Simulation summary

r2SCAN run on Mo₃Ir₄Sn₈ (space group P-3m1) finished: width of the hyperbolic range of photon energy = 0.00 eV, chroma C* = 1, lightness L* = 75, redness a* = 0.00, yellowness b* = -1, least plasma energy over polarisations = 2.39 eV
PBEsol run on BaAg₂Pb (space group R-3m), -1% strain applied along the [0001] axis finished: volume = 29 Å³/atom
r2SCAN run on BiF₃ (space group Ama2) finished: density = 7.87 g/cm³, energy above competing phases = 26 meV/atom, cohesive energy = 3.82 eV/atom; vs experimental value: BiF3 (phase not stated): density = 8.3 g/cm³, cohesive energy = 3.47 eV per atom (heats of formation)
r2SCAN run on Li₄ZnP₂ (space group R3m) finished: shear modulus = 45 GPa, Young's modulus = 105 GPa
r2SCAN+U+rVV10 run on MnBr2 (space group C2/m) finished: density = 4.47 g/cm³, energy above competing phases = 25 meV/atom; vs experimental value: MnBr2 (CdI2 type, P-3m1): density = 4.385 g/cm³ (298 K, pycnometry in toluene)
r2SCAN run on RhO(OH) (space group R3m) finished: volume = 9 Å³/atom
r2SCAN+rVV10 run on NbSe (space group P-6m2) finished: energy of formation = -0.7 eV/atom
PBEsol run on D022 NbPd₃ (space group I4/mmm) (remark: without LO-TO splitting) finished: top optical phonon = 210 cm-1
revTPSS run on ScAgO2 (space group P63/mmc) finished: hole mass (harmonic mean over directions) = 1.658 m_e
PBE run on Y3Si2C2 (space group Cmmm) finished: energy of formation = -0.5 eV/atom
r2SCAN+rVV10 run on K₆CuBiO₂ (space group Cmmm) finished: energy of formation = -0.9 eV/atom
HSE06 run on BaCuScSe3 (space group Cmcm) finished: calculated band gap = 1.5 eV
r2SCAN+U run on Li₂MnTeO₆ (space group P-31c) finished: net moment = 0.0 μB/atom
PBEsol run on Nb₂MoCN₂ (space group P3m1) finished: resistivity times mean free path, ρλ (in the basal plane) = 22.52 10⁻¹⁶ Ω m², resistivity times mean free path, ρλ (along c) = 57.29 10⁻¹⁶ Ω m², Poisson's ratio (Hill average) = 0.234, longitudinal speed of sound in a polycrystal = 8.700 km/s, transverse speed of sound in a polycrystal = 5.129 km/s, elastic Debye temperature = 772.3 K
r2SCAN run on Hf₂IrH₂ (space group I4/mmm) finished: energy of formation = -0.7 eV/atom
PBEsol run on Cu3AlRh2O6 (space group C2/m) finished: static permittivity = 11